At the HSE06 level, UB2O6 (Cm) shows a theoretical band gap of 4.83 eV.
At the r2SCAN level, V4Cu3RbO12 (Im-3, No. 204) shows a largest atomic moment of 0.54 μB, a magnetisation of 0.00 T and a size of the spin polarisation at Fermi level of 100 %.
According to PBE, the (11-20) surface of Ca4Sb2Se (P-6m2) (7.4 Å film) has a surface electron affinity of 2.48 eV.
At the HSE06 level, TaSn2ScO6 (R3m, No. 160) shows a theoretical band gap of 3.65 eV.
At the r2SCAN+rVV10 level, Ba(OH)2·H2O (Pm, No. 6) shows a density of 3.82 g/cm³, an energy above competing phases of 23 meV/atom and a cohesive energy of 4.15 eV/atom. When Ba(OH)2(H2O) (phase not stated) is measured, the density is 3.743 g/cm³ (298 K).
According to PBEsol, Bi2Cs3 (C2/c, No. 15) ([100] axis strained by +1%, remaining dimensions unchanged) has a theoretical band gap of 0.00 eV.
According to HSE06, GaAsO4 (P21/c) has a theoretical least direct gap of 3.21 eV.
At the r2SCAN level, Ni3La2 (Cmce, No. 64) shows a density of 7.95 g/cm³, an energy above competing phases of 3 meV/atom, a cohesive energy of 4.63 eV/atom and a states at Fermi level of 0.84 per eV per atom.